Computed values

Q: What does mTASK give for Mo3S3Se2Te in Cm?
A: The hole mass (harmonic mean over directions) is 0.878 m_e.

Task: estimate the DFT-LDA result for CsNaCdSe2 (cesium sodium cadmium selenide) in I-4m2.
Answer: hole mass (harmonic mean over directions) 0.395 m_e

Task: estimate the MS1 result for GaAl3As3Bi in Pmm2 (remark: doubtful).
Answer: hole mass (harmonic mean over directions) 0.161 m_e

Task: estimate the optB88-vdW result for tetragonal antiperovskite Li2HOCl.
Answer: hole mass (harmonic mean over directions) 1.367 m_e

Q: What does DFT (r2SCAN) give for SrCu2GeTe4 in I-42m (remark: doubtful: it relaxed to a cell whose proportions differ from the given one's by over 8%)?
A: The hole mass (harmonic mean over directions) is 0.602 m_e.

Q: What does SOGGA give for chalcopyrite AgGaSe2 (remark: doubtful: the gap is so narrow that the bands may be inverted)?
A: The hole mass (harmonic mean over directions) is 0.097 m_e.

Task: estimate the DFT (PBEsol) result for Cs4AuLiAs2 (cesium gold lithium arsenide) in C2/m (remark: doubtful).
Answer: hole mass (harmonic mean over directions) 1.391 m_e

Task: estimate the DFT (r2SCAN) result for Cd7BeS6Se2 in P3m1 (+2% (11-20) biaxial strain, out-of-plane dimension fixed).
Answer: hole mass (harmonic mean over directions) 0.484 m_e and mean in-plane stress, positive in tension 2.540 GPa

Q: What does rev-vdW-DF2 give for Pb3Cl4Br2 in P-3m1 (remark: doubtful)?
A: The hole mass (harmonic mean over directions) is 2.349 m_e.

Q: What does r2SCAN+rVV10 give for Sr4PbTe3Se2 in Cm?
A: The hole mass (harmonic mean over directions) is 0.291 m_e.

Q: What does DFT (PBEsol) give for PbMn2Cl6 (lead manganese chloride) in P-31m (-1% strain applied along the [0001] axis) (remark: doubtful)?
A: The hole mass (harmonic mean over directions) is 1.202 m_e.

Task: estimate the DFT (PBEsol) result for K2HgSiTe4 in I-42m (+1.5% uniaxial strain along [001], other dimensions held) (remark: doubtful).
Answer: hole mass (harmonic mean over directions) 0.696 m_e

Task: estimate the PBEsol+D3(BJ) result for CBr3F in Pnma (remark: doubtful).
Answer: hole mass (harmonic mean over directions) 2.658 m_e

Task: estimate the DFT-LDA result for UO2Cl2 in R-3m (remark: doubtful).
Answer: hole mass (harmonic mean over directions) 1.852 m_e

Q: What does DFT (r2SCAN) give for ZrTiPt2Si2 (zirconium titanium platinum silicide) in P-4m2?
A: The hole mass (harmonic mean over directions) is 0.570 m_e, the shear modulus (Hill average) is 73.11 GPa, the Young's modulus (Hill average) is 192.2 GPa, the elastic constant C11 is 282.5 GPa and the elastic constant C12 is 99.35 GPa.

Q: What does DFT (PBEsol) give for NaBaLaBr6 (sodium barium lanthanum bromide) in P3 (biaxial ε∥ = +0.5%, (0001) plane) (remark: doubtful)?
A: The hole mass (harmonic mean over directions) is 0.826 m_e.

Task: estimate the rVV10 result for C18H8B2N4O4 in P-1 (at 3 GPa) (remark: doubtful).
Answer: hole mass (harmonic mean over directions) 0.893 m_e

Task: estimate the DFT (PBEsol) result for InPO4 in C222_1.
Answer: hole mass (harmonic mean over directions) 3.333 m_e, shear modulus (Hill average) 9.09 GPa, Young's modulus (Hill average) 19.91 GPa, energy relative to the I41/amd structure 53.13 meV/atom and Poisson's ratio (Hill average) 0.096

Q: What does DFT (PBEsol) give for GaAlN2 (gallium aluminum nitride) in Cm (biaxial ε∥ = -2.4%, (001) plane)?
A: The hole mass (harmonic mean over directions) is 0.612 m_e, the energy relative to the unstrained cell is 15.51 meV/atom and the mean in-plane stress, positive in tension is -9.639 GPa.

Q: What does DFT (PBEsol) give for Cs2ZnSi (cesium zinc silicide) in Cmcm?
A: The hole mass (harmonic mean over directions) is 0.462 m_e.

Q: What does DFT (PBEsol) give for MgHgS2 (magnesium mercury sulfide) in R3m?
A: The hole mass (harmonic mean over directions) is 0.265 m_e, the shear modulus (Hill average) is 16.52 GPa, the Young's modulus (Hill average) is 45.29 GPa, the energy relative to the P-4m2 structure is 1.55 meV/atom and the longitudinal speed of sound in a polycrystal is 4.012 km/s.

Q: What does HLE16 give for Pb4SSe2Te in Imma (Imma chemical order, 62% hetero-pairs)?
A: The hole mass (harmonic mean over directions) is 0.189 m_e.

Q: What does DFT (PBEsol) give for NaAg2TlCl6 (sodium silver thallium chloride) in R3 (remark: doubtful)?
A: The hole mass (harmonic mean over directions) is 1.566 m_e.

Task: estimate the hybrid DFT (HSE06) result for delafossite CuInO2 in R-3m (shear strain of +3% between the [1-100] and [11-20] directions) (remark: doubtful).
Answer: hole mass (harmonic mean over directions) 2.219 m_e

Q: What does DFT (PBEsol) give for Ge9Si5 in R3m?
A: The hole mass (harmonic mean over directions) is 0.114 m_e, the shear modulus (Hill average) is 54.78 GPa, the Young's modulus (Hill average) is 132.9 GPa, the elastic constant C11 is 158.2 GPa and the elastic constant C12 is 41.63 GPa.

Q: What does DFT (PBEsol) give for cubic double perovskite Ba2ZnWO6 (remark: doubtful)?
A: The hole mass (harmonic mean over directions) is 0.819 m_e.

Q: What does DFT (r2SCAN) give for Ga4Al2BAs7 in R3m (remark: doubtful: the gap is so narrow that the bands may be inverted)?
A: The hole mass (harmonic mean over directions) is 0.145 m_e.

Task: estimate the rev-vdW-DF2 result for AsS in C2/c (under 3 GPa).
Answer: hole mass (harmonic mean over directions) 0.589 m_e

Q: What does DFT (PBEsol) give for RbLiSnBr3Cl3 in P1 (remark: doubtful)?
A: The hole mass (harmonic mean over directions) is 2.833 m_e.

Task: estimate the DFT-LDA result for zinc-blende CdS in F-43m.
Answer: hole mass (harmonic mean over directions) 0.246 m_e
In the lab, CdS (P63mc) shows a hole mass of 0.8 m_e (300 K).

Q: What does N12 give for Sr2Sn3O8 (strontium tin oxide) in C2/m (remark: doubtful)?
A: The hole mass (harmonic mean over directions) is 5.666 m_e.

Task: estimate the rev-vdW-DF2 result for SnPSe in Pnna.
Answer: hole mass (harmonic mean over directions) 0.451 m_e